First-principles data

r2SCAN run on Ac4Se3SCl4 [P-43m, cubic] finished: orientationally averaged electronic relative permittivity εr,∞ = 4.501, directionally averaged long-wavelength refractive index = 2.122, optical anisotropy Δn (ne − no) = 0.000